Calculated properties

r2SCAN gives Ni2FeTe2 (space group P21/m) a resistivity–mean free path product along the worst axis of 35.2 ×10⁻¹⁶ Ω m² and a current spin polarization of 44 %.